DFT results

When Na2MgNb4O8 [R-3m] (gap: G0W0) is calculated with G0W0 from r2SCAN, the calculated smallest direct gap from G₀W₀, neglecting the electron–hole interaction is 2.57 eV.
When Zr2(PO4)2(SeO4) [Pc, no. 7] is calculated with G0W0 from r2SCAN, the calculated smallest direct gap from G₀W₀, neglecting the electron–hole interaction is 6.84 eV.